{"compound": "Ba2VO4", "space_group": "P21/c, #14", "method": "r2SCAN+U", "magnetic moment at the V site [Bohr magnetons]": 0.69}
{"compound": "MgFe2B4", "space_group": "Immm, #71", "method": "r2SCAN", "mean atomic volume [A^3/atom]": 8.5}
{"compound": "KMgSbCl6", "space_group": "P312, #149", "method": "r2SCAN", "calculated maximum bandgap in the neighbourhood of the Fermi energy [eV]": 3.736, "calculated gap between the highest occupied and lowest unoccupied levels [eV]": 3.736}
{"compound": "RePtSe2Te2", "space_group": "P-3m1, #164", "method": "rVV10", "mean atomic volume [A^3/atom]": 24.2}
{"compound": "SrPb2CdCl8", "space_group": "P2/m, #10", "method": "r2SCAN+rVV10", "me* [m₀]": 1.30}
{"compound": "pyrite-type RuSe2", "system": "at the r²SCAN equilibrium geometry", "method": "TASK", "calculated direct gap Eg^dir [eV]": 0.92}
{"compound": "C6H6S6", "space_group": "P21/c, #14", "system": "[010] axis strained uniaxially by +0.8%", "method": "LDA", "hole conductivity effective mass (directional harmonic mean) [m₀]": 3.839}
{"compound": "Ag3F5", "space_group": "C2/m", "method": "r2SCAN", "average QTAIM atomic volume of Ag [Å³]": 17.3, "average QTAIM atomic volume of F [Å³]": 13.5}
{"compound": "Hf4WC5(10-12) slab", "space_group": "P63/mmc, #194", "method": "r2SCAN", "γ_surf [J/m^2]": 3.01}
{"compound": "Ca2MgRuO6", "space_group": "C2/m, #12", "method": "r2SCAN", "average Bader charge of Ca [e]": 1.62, "average Bader charge of Mg [e]": 1.76, "average Bader charge of Ru [e]": 2.26, "average Bader charge of O [e]": -1.21}
{"compound": "C8H14N4O", "space_group": "P-1, #2", "method": "r2SCAN+rVV10", "shear elastic modulus [GPa]": 6.2, "Young modulus [GPa]": 15.9, "Poisson coefficient": 0.28, "crystal density [g/cm3]": 1.34, "B [GPa]": 11.2, "elastic anisotropy (universal index)": 3.9}
{"compound": "ordered Cd0.5Hg0.5Se0.75Te0.25", "space_group": "P3m1, #156", "method": "PBEsol", "mean atomic volume [A^3/atom]": 29.9}